Computed values

r2SCAN meta-GGA run on Sr8RuIrO12 (space group R-3, rhombohedral) finished: magnetization M = 0.14 μB/atom
r2SCAN+rVV10 run on Ca2GaBiSb (space group Pmmn, orthorhombic) finished: magnetization M = 0.00 μB/atom